DFT results

At the r²SCAN level, NaCr2Se4 [P2/m] shows a Cr–Se nearest-neighbor distance of 2.51 Å and a Na–Se nearest-neighbor distance of 2.98 Å.